Calculated properties

Crystal & Space group & Theory & Result \\
\hline
FeMn3As4 & P2/m & r2SCAN+SOC & orbital magnetic moment of iron with spins along the b axis 0.065 Bohr magnetons \\
Pt6Cr2B & Fm-3m & r2SCAN+SOC & μ_orb of Cr (spins ∥ a) 0.094 Bohr magnetons; μ_orb of Pt (spins ∥ a) -0.048 Bohr magnetons; μ_orb of B (spins ∥ a) 0.004 Bohr magnetons \\
PdVTi & P4/nmm & r2SCAN+SOC & orbital moment μL of V for spins parallel to the c axis -0.008 Bohr magnetons \\
Ta2MnRa3O9 & P-3m1 & r2SCAN+SOC & μ_orb of Mn (spins ∥ a) 0.003 Bohr magnetons \\
Ga2IrRh4Ni & P4/mmm & r2SCAN+SOC & orbital moment μL of Ni for spins parallel to the c axis 0.072 Bohr magnetons; μ_orb of Ni (spins ∥ a) 0.049 Bohr magnetons \\
CrAgF6 & P-1 & r2SCAN+SOC & Ag orbital moment for magnetization along [1 0.41 0.33] 0.049 Bohr magnetons; Cr orbital moment for magnetization along [1 0.41 0.33] -0.033 Bohr magnetons; Ag orbital moment for magnetization along [−0.25 −0.08 1] 0.075 Bohr magnetons; Cr orbital moment for magnetization along [−0.25 −0.08 1] -0.021 Bohr magnetons \\
Cu3CoLa2 & Pmm2 & r2SCAN+SOC & orbital magnetic moment of cobalt with spins along the b axis 0.069 Bohr magnetons; orbital moment μL of Co for spins parallel to the c axis 0.073 Bohr magnetons \\
1T-vanadium disulfide & P-3m1 & r2SCAN+SOC & orbital moment μL of V for spins parallel to the c axis -0.013 Bohr magnetons; orbital magnetic moment of vanadium with spins along the b axis -0.019 Bohr magnetons \\
MnWP & Pnma & r2SCAN+SOC & orbital magnetic moment of manganese with spins along the b axis 0.087 Bohr magnetons \\
Al3CoZr2 & P63/mmc & r2SCAN+SOC & orbital moment μL of Zr for spins parallel to the c axis -0.006 Bohr magnetons; orbital moment μL of Co for spins parallel to the c axis 0.073 Bohr magnetons; μ_orb of Co (spins ∥ a) 0.062 Bohr magnetons \\
Cr3CoNa3Se8 & R-3m & r2SCAN+SOC & orbital moment μL of Co for spins parallel to the c axis -0.011 Bohr magnetons; μ_orb of Co (spins ∥ a) -0.006 Bohr magnetons \\
CrHgBr3 & R-3 & r2SCAN+SOC & orbital moment μL of Cr for spins parallel to the c axis 0.015 Bohr magnetons; orbital moment μL of Br for spins parallel to the c axis 0.004 Bohr magnetons; μ_orb of Cr (spins ∥ a) 0.013 Bohr magnetons; μ_orb of Br (spins ∥ a) 0.004 Bohr magnetons \\
delafossite cuprous chromite & - & r2SCAN+SOC & μ_orb of Cr (spins ∥ a) -0.023 Bohr magnetons \\
AuCoZr & Cmcm & r2SCAN+SOC & orbital moment μL of Co for spins parallel to the c axis 0.052 Bohr magnetons; orbital magnetic moment of zirconium with spins along the b axis -0.002 Bohr magnetons; orbital magnetic moment of cobalt with spins along the b axis 0.052 Bohr magnetons \\
PtRh2Co & P4/mmm & r2SCAN+SOC & μ_orb of Co (spins ∥ a) 0.074 Bohr magnetons \\
Zn5Co2La & Immm & r2SCAN+SOC & μ_orb of Co (spins ∥ a) 0.070 Bohr magnetons; orbital moment μL of Co for spins parallel to the c axis 0.073 Bohr magnetons \\